Calculated properties

[PET-OMat-S (machine-learned potential)] W5Mo2 (space group C2/m, no. 12): unit cell volume (14 atoms) = 224.9 Å³
[r2SCAN] ordered Ga2GeTe0.5Se0.5 (space group I-4, no. 82): unit cell volume = 402.1 Å³, number of atoms in the cell = 16
[PET-OMAD-S (machine-learned potential)] Sc2BiSb (space group P4/mmm, no. 123): unit cell volume = 101.0 Å³, number of atoms in the cell = 4
[PET-OMat-S (machine-learned potential)] MgVO3 (space group Cmcm): unit cell volume = 290.1 Å³, number of formula units Z = 4
[MACE-MPA-0 (machine-learned potential)] Rb2MnF6 (space group Fm-3m, no. 225): unit cell volume = 665.6 Å³, number of formula units Z = 4
[r2SCAN] MnFeRhAl (space group P-4m2, no. 115): unit cell volume (8 atoms) = 105.5 Å³
[PBE] Na3LiBr4 (space group Pm-3m): unit cell volume = 208.3 Å³, number of atoms in the cell = 8
[r2SCAN] SrAuIn3 (space group I4mm, no. 107): unit cell volume = 264.5 Å³, number of atoms in the cell = 10
[PBEsol] Fe2Ga (space group P-3m1, no. 164): unit cell volume (3 atoms) = 35.59 Å³
[PBEsol] L12 Pd3Fe (space group Pm-3m): unit cell volume (4 atoms) = 55.97 Å³
[PET-OMat-S (machine-learned potential)] Cu3Sb (space group I4/mmm, no. 139): unit cell volume = 118.3 Å³, number of atoms in the cell = 8
[r2SCAN] Mg3MnO4 (space group Pm-3m): unit cell volume (Z = 1) = 77.92 Å³